Calculations on Li3N(10-10) covered by MgCl2(0001) with r2SCAN+rVV10 with HSE06 band edges yield a VBO (MgCl2 − Li3N) of -5.96 eV and a CBO (MgCl2 − Li3N) of -0.961 eV.
Calculations on Ag2BaSnS4(001) covered by Ca2V2O7(100), lattice match 2 with r2SCAN+rVV10 with HSE06 band edges yield a VBO (Ca2V2O7 − Ag2BaSnS4) of -3.50 eV and a CBO (Ca2V2O7 − Ag2BaSnS4) of -0.315 eV.
Calculations on WSe2(0001) covered by RbAu(110) with r2SCAN+rVV10 with HSE06 band edges yield a VBO (RbAu − WSe2) of 1.56 eV and a CBO (RbAu − WSe2) of 0.330 eV.
With r2SCAN+rVV10 with HSE06 band edges, we obtain for AgCd2GaS4(100) covered by RbBr(100) a VBO (RbBr − AgCd2GaS4) of -2.08 eV and a CBO (RbBr − AgCd2GaS4) of 1.06 eV.
Calculations on Amm2 BaTiO3(010) on P42/mnm SnO2(110), fit 2 with r2SCAN+rVV10 with HSE06 band edges yield a VBO (BaTiO3 − SnO2) of 0.449 eV and a CBO (BaTiO3 − SnO2) of 1.11 eV.
With r2SCAN+rVV10 with HSE06 band edges, we obtain for CaF2(111) covered by MgV2O6(001) a VBO (MgV2O6 − CaF2) of 2.31 eV and a CBO (MgV2O6 − CaF2) of -3.20 eV.
With r2SCAN+rVV10 with HSE06 band edges, we obtain for SeO2(100) covered by rhombohedral Ga2O3(0001) a VBO (Ga2O3 − SeO2) of 2.82 eV and a CBO (Ga2O3 − SeO2) of 2.43 eV.
With r2SCAN+rVV10 with HSE06 band edges, we obtain for Rb2CaH4(001) covered by NaI(100) a VBO (NaI − Rb2CaH4) of 0.316 eV and a CBO (NaI − Rb2CaH4) of 0.357 eV.
Calculations on I-42d AgInSe2(110) on F-43m CdS(110) with r2SCAN+rVV10 (remark: not checked against measurements) yield a VBO (AgInSe2 − CdS) of 0.95 eV and a CBO (AgInSe2 − CdS) of -0.22 eV.
Calculations on Bi2OS2(001) covered by cubic CdS(110) with r2SCAN+rVV10 with HSE06 band edges yield a VBO (CdS − Bi2OS2) of -0.460 eV and a CBO (CdS − Bi2OS2) of 0.711 eV.
Calculations on LaScO3(111) covered by InS(010) with r2SCAN+rVV10 with HSE06 band edges yield a VBO (InS − LaScO3) of 1.33 eV and a CBO (InS − LaScO3) of -2.62 eV.
With r2SCAN+rVV10 with HSE06 band edges, we obtain for tetragonal PbTiO3(210) covered by PbS(110), lattice match 3 a VBO (PbS − PbTiO3) of 1.22 eV and a CBO (PbS − PbTiO3) of -1.20 eV.
Calculations on InSe(0001) (P-6m2) covered by PbI2(0001) [4H polytype] with r2SCAN+rVV10 with HSE06 band edges yield a VBO (PbI2 − InSe) of -0.89 eV.
Calculations on CaO2(001) covered by Sc2O3(100) with r2SCAN+rVV10 with HSE06 band edges yield a VBO (Sc2O3 − CaO2) of 0.08 eV.
With r2SCAN+rVV10 with HSE06 band edges, we obtain for ZnGa2Se4(100) covered by Ga2AsP(001) [zincblende (100)] a VBO (Ga2AsP − ZnGa2Se4) of 1.53 eV and a CBO (Ga2AsP − ZnGa2Se4) of 0.86 eV.
Calculations on P63/mmc MoTe2(0001) on Pnma BaCO3(001) with r2SCAN+rVV10 with HSE06 band edges yield a VBO (MoTe2 − BaCO3) of 0.73 eV and a CBO (MoTe2 − BaCO3) of -4.32 eV.
With r2SCAN+rVV10 with HSE06 band edges, we obtain for CaF2(110) covered by Ca3SnO(110) a VBO (Ca3SnO − CaF2) of 8.40 eV and a CBO (Ca3SnO − CaF2) of -0.85 eV.
With r2SCAN+rVV10 with HSE06 band edges, we obtain for R-3m Sr3P2O8(0001) on P42/mnm TiO2(101) a VBO (Sr3P2O8 − TiO2) of 1.66 eV and a CBO (Sr3P2O8 − TiO2) of 5.82 eV.
With r2SCAN+rVV10 with HSE06 band edges, we obtain for F-43m TaRuSb(110) on Fm-3m CaF2(110) a VBO (TaRuSb − CaF2) of 6.41 eV and a CBO (TaRuSb − CaF2) of -1.84 eV.
With r2SCAN+rVV10 with HSE06 band edges, we obtain for CaO(100) covered by Sr4P2O(001) a VBO (Sr4P2O − CaO) of 2.49 eV and a CBO (Sr4P2O − CaO) of -0.91 eV.
With r2SCAN+rVV10 with HSE06 band edges, we obtain for BaSnO3(100) covered by PtP2(100) a VBO (PtP2 − BaSnO3) of 2.24 eV and a CBO (PtP2 − BaSnO3) of 1.42 eV.
With r2SCAN+rVV10 with HSE06 band edges, we obtain for SrMoO4(001) covered by Cs2SnCl6(100) a VBO (Cs2SnCl6 − SrMoO4) of 0.79 eV and a CBO (Cs2SnCl6 − SrMoO4) of -0.47 eV.
With r2SCAN+rVV10 with HSE06 band edges, we obtain for Cu2O(110) covered by SiB3(100), lattice match 2 a VBO (SiB3 − Cu2O) of -0.114 eV and a CBO (SiB3 − Cu2O) of 0.123 eV.
With r2SCAN+rVV10 with HSE06 band edges, we obtain for P-4m2 CdZnTe2(100) [zincblende (110)] on I4/mmm Ca4Sb2O(001) a VBO (CdZnTe2 − Ca4Sb2O) of -0.471 eV and a CBO (CdZnTe2 − Ca4Sb2O) of -0.306 eV.